Simulation summary

1. Ba2MgP2 [Ibam]: DFT-PBE volume of the conventional unit cell (Z = 4) 603.6 Å³
2. Cs2AsTe3 [P21/c]: DFT-HSE06 unit cell volume (24 atoms) 1076 Å³, volume per atom 44.84 Å³
3. ThRhSb [Pnma]: r2SCAN+rVV10 cell volume (12 atoms) 282.6 Å³
4. Ca8Ti15SnO40 [Cm]: r2SCANh cell volume 1642 Å³, number of atoms in the cell 128, volume per atom 12.83 Å³
5. WRuIr2O8 [Cmmm]: DFT-PBE volume of the unit cell (Z = 2) 267.3 Å³
6. Hf3TiCN2 [I4mm]: DFT-HSE06 volume of the conventional unit cell 181.2 Å³, number of formula units Z 2
7. SrRh2Al10 [Cmcm]: DFT-r2SCAN cell volume V 860.1 Å³, number of atoms in the cell 52
8. Y6AsN2S2 [C2/m]: DFT-PBEsol unit-cell volume (22 atoms) 434.5 Å³